We ran r2SCAN on PtCuZn3 (space group C2/c) and found that its convex hull distance ΔE_hull is 28 meV per atom, its cohesive energy is 3.13 eV/atom, its DOS(EF) is 0.29 per eV per atom, its γ_bare is 3.45 mJ/(mol K²), its crystallographic density Dx is 11.2 g/cm3 and its E_form (SOC) is -0.320 eV/atom.
When orthorhombic Bi2NiUO8 (space group Cmmm) is calculated with r²SCAN+U, the convex hull distance ΔE_hull is 113 meV per atom, the DOS(EF) is 0.15 per eV per atom, the γ_bare is 4.3 mJ/(mol K²), the crystallographic density Dx is 8.32 g/cm3 and the total DOS at the Fermi energy calculated with SOC is 0.15 per eV per atom.
We ran r2SCAN on rhombohedral Co2Pd3 (space group R-3m) and found that its convex hull distance ΔE_hull is 74 meV per atom, its cohesive energy is 4.30 eV/atom, its DOS(EF) is 0.97 per eV per atom, its γ_bare is 11.40 mJ/(mol K²) and its crystallographic density Dx is 10.76 g/cm3.
When rhombohedral Hf3Ni8Cu (space group R3m) is calculated with r2SCAN, the convex hull distance ΔE_hull is 48 meV per atom, the cohesive energy is 5.43 eV/atom, the DOS(EF) is 0.73 per eV per atom, the γ_bare is 20.6 mJ/(mol K²), the crystallographic density Dx is 11.5 g/cm3 and the E_form (SOC) is -0.420 eV/atom.
When tetragonal Cr3GeN (space group P-42_1m) is calculated with r2SCAN, the convex hull distance ΔE_hull is 33 meV per atom, the cohesive energy is 4.14 eV/atom, the DOS(EF) is 0.47 per eV per atom, the γ_bare is 5.55 mJ/(mol K²) and the crystallographic density Dx is 6.41 g/cm3.
When monoclinic La3Ru2Ga3 (space group C2/m) is calculated with r2SCAN, the convex hull distance ΔE_hull is 67 meV per atom, the cohesive energy is 4.68 eV/atom, the DOS(EF) is 0.53 per eV per atom, the γ_bare is 9.92 mJ/(mol K²) and the crystallographic density Dx is 7.33 g/cm3.
When monoclinic Mn(O2)2 (space group P2/m) is calculated with r2SCAN, the convex hull distance ΔE_hull is 483 meV per atom, the cohesive energy is 3.65 eV/atom, the DOS(EF) is 0.25 per eV per atom, the γ_bare is 2.95 mJ/(mol K²) and the crystallographic density Dx is 3.81 g/cm3.
When Sr2Au4ZnGa3 (space group P-4m2) is calculated with r2SCAN, the convex hull distance ΔE_hull is 0.0 meV per atom, the cohesive energy is 3.35 eV/atom, the DOS(EF) is 0.49 per eV per atom, the γ_bare is 11.6 mJ/(mol K²), the crystallographic density Dx is 9.63 g/cm3 and the E_form (SOC) is -0.637 eV/atom.
When cubic MgCoNiSn (space group F-43m) is calculated with r2SCAN, the convex hull distance ΔE_hull is 80 meV per atom, the cohesive energy is 3.71 eV/atom, the DOS(EF) is 0.27 per eV per atom, the γ_bare is 2.56 mJ/(mol K²), the crystallographic density Dx is 7.51 g/cm3 and the E_form (SOC) is -0.125 eV/atom.
We ran r2SCAN on tetragonal Ca5Au4Ga (space group P4/mmm) and found that its convex hull distance ΔE_hull is 42 meV per atom, its cohesive energy is 3.44 eV/atom, its DOS(EF) is 0.58 per eV per atom, its γ_bare is 13.8 mJ/(mol K²), its crystallographic density Dx is 7.43 g/cm3 and its E_form (SOC) is -0.750 eV/atom.
We ran r2SCAN on tetragonal Cu8SnS8 (space group P-4m2) and found that its convex hull distance ΔE_hull is 4 meV per atom, its cohesive energy is 3.76 eV/atom, its DOS(EF) is 0.66 per eV per atom, its γ_bare is 26.4 mJ/(mol K²), its crystallographic density Dx is 4.88 g/cm3 and its E_form (SOC) is -0.348 eV/atom.
When CaF2-type NiSi2 is calculated with r2SCAN, the convex hull distance ΔE_hull is 0.0 meV per atom, the cohesive energy is 5.01 eV/atom, the DOS(EF) is 0.27 per eV per atom, the γ_bare is 1.89 mJ/(mol K²) and the crystallographic density Dx is 4.89 g/cm3. As measured, it has a density of 4.83 g/cm³.